DFT results

GeHf2SiTa2 (P4mm, #99); optPBE-vdW; unit cell volume: 108.3 Å³; number of formula units Z: 1; volume per atom: 18.05 Å³
Al6CoGa2 (P-62m, #189); PBEsol; unit cell volume (Z = 1): 140.4 Å³
Zr6TiMo9Si2 (P-3m1); PBE; unit cell volume (18 atoms): 321.1 Å³
AlGa2P3 (P6_3mc, #186); PET-OMat-S (machine-learned potential); unit cell volume: 250.7 Å³; number of formula units Z: 2; volume per atom: 20.89 Å³
Ga11PdSr (C2/m, #12); r2SCAN; unit cell volume: 488.3 Å³; number of atoms in the cell: 26
As2CaSrZn (Cmc2_1, #36); PET-OMat-S (machine-learned potential); unit cell volume (Z = 4): 513.1 Å³; volume per atom: 25.65 Å³
Cu2Ir2Pd (R-3m, #166); r2SCAN; unit cell volume (hexagonal axes, Z = 3): 201.6 Å³; volume per atom: 13.44 Å³
skutterudite IrP3; r2SCAN; unit cell volume (32 atoms): 520.3 Å³